Simulation summary

[DFT (r2SCAN)] Nb5Ag in P2/m: unit cell volume (6 atoms) = 106.8 Å³